## wurtzite AlN (P63mc), Zn on Al's site next to a vacancy of N
DFT-HSE06 results
remark: shallow levels aren't counted
highest stable charge state: 2 e
lowest stable charge state q_min: -2 e

## diamond cubic Si, interstitial vanadium atom
DFT-HSE06 results
remark: shallow levels aren't counted
highest stable charge state: 2 e
lowest stable charge state q_min: 0 e